DFT results

Q: What does r2SCAN give for cubic rubidium calcium magnesium fluoride Rb2CaMgF6 (#225)?
A: The density ρ is 3.80 g/cm^3, the energy above the lowest-energy combination of other phases is -14 meV/atom and the cohesive energy (E_coh) is 4.70 eV atom⁻¹.